Calculated properties

| crystal | space group | system | theory | remark | result |
|---|---|---|---|---|---|
| Sc₄Pt₂PdCu | R-3m, no. 166 | neutral Cu-on-Pd antisite (Cu_Pd), supercell size: 32 atoms | DFT (PBEsol) | - | N(E) within ~0.4 eV of E_F 0.671 states/eV per atom |
| Sc₆AsTe₃Se₂ | C2/m, no. 12 | - | r2SCAN meta-GGA | - | elastic stiffness C11 129 GPa; elastic stiffness C12 43.7 GPa; elastic stiffness C13 52.1 GPa; elastic stiffness C22 127 GPa; elastic stiffness C23 52.8 GPa; elastic stiffness C33 126 GPa |
| HfRuI₆ | P-31m, no. 162 | (0001) plane strained biaxially by +1.5%, remaining dimensions unchanged | DFT-LDA | without LO-TO splitting | highest-frequency Γ mode without LO–TO splitting 214 cm-1 |
| TiNi₄P₂ | P4₂/mnm, no. 136 | - | r2SCAN meta-GGA | - | interband ε_2 at 0.5 eV 74; interband ε_2 at 0.75 eV 65; interband ε_2 at 1 eV 36; interband ε_2 at 1.25 eV 28; interband ε_2 at 1.5 eV 22; interband ε_2 at 2 eV 16 |
| Sc₃Pt₂Zn₉ | Immm, no. 71 | - | r2SCAN meta-GGA | - | interband ε_2 at 3 eV 9.4; interband ε_2 at 5 eV 9.4 |
| ScWC₂ | P6₃/mmc, no. 194 | - | r2SCAN meta-GGA | - | second-highest principal plasma energy divided by the highest 1; planar-surface α_s 55 %; daylight transmittance at a film thickness of 10 nm 41 %; −ε′/ε″ (633 nm) 0.00; reflectance R at λ = 633 nm 39 %; reflectivity difference ΔR between polarisations at λ = 633 nm 3 points |
| Y₂ZnRhO₆ | P2₁/c, no. 14 | - | r2SCAN meta-GGA | - | average phonon frequency ⟨ω⟩ 326 cm-1; T_D derived from the average phonon frequency 625 K; largest phonon band gap 11 cm-1; ZPVE 60.6 meV per atom; constant-volume specific heat (Cv, 298 K) 0.450 J/g·K |
| Rh₂Sn₃Pb | Fmm2, no. 42 | - | DFT (PBEsol) | - | N(E) within ~0.2 eV of E_F 0.414 states/eV per atom; G_Hill 51.23 GPa; Young's modulus E in the Hill approximation 134.2 GPa; Poisson's ratio (Voigt–Reuss–Hill average) 0.310; polycrystalline longitudinal sound velocity 4.172 km/s; S-wave velocity of the polycrystalline material 2.190 km/s |
| LaYInAl | F-43m, no. 216 | - | r2SCAN meta-GGA | - | minimum lanthanum–aluminum bond distance d_min 3.28 Å; minimum lanthanum–indium bond distance d_min 3.28 Å; minimum yttrium–indium bond distance d_min 3.28 Å |
| Tl4AsBi3 | P-43m | - | DFT (PBEsol) | - | N(E) within ~0.2 eV of E_F 0.236 states/eV per atom |
| rhombohedral KErS₂(10-14) on an orthorhombic BaMgF₄(010) substrate | - | - | r2SCAN+rVV10 | - | work of separation 0.766 J/m2; smallest cross-interface atomic separation 2.26 Å; interface dipole 0.551 eV |
| Sc₂ZrAuN | P4/mmm, no. 123 | - | r2SCAN meta-GGA | - | mean ε2 over 800–2500 nm (interband only, no Drude term) 19 |
| lanthanum disilicate (La₂Si₂O₇) | P1, no. 1 | La interstitial (Laᵢ) | r2SCAN with HSE06 band edges | - | ε(2+/3+) − E_v 4.48 eV; E_c − ε(2+/3+) 1.68 eV |
| La₃AgSiS₇ | P6₃, no. 173 | calculated at 600 K | r2SCAN meta-GGA | - | median mean free path of heat-carrying phonons 15 nm; thermal-conductivity-weighted median phonon group velocity 2.3 km/s; median lifetime of the phonons responsible for heat conduction 7.3 ps |
| CaYSn₆ | P4/mmm, no. 123 | - | r2SCAN meta-GGA | - | density of states at the Fermi level with spin-orbit coupling 0.41 per eV per atom |
| InAu₂AsTe₄ | P1, no. 1 | - | DFT (PBEsol) | without LO-TO splitting | highest-frequency Γ mode without LO–TO splitting 178 cm-1 |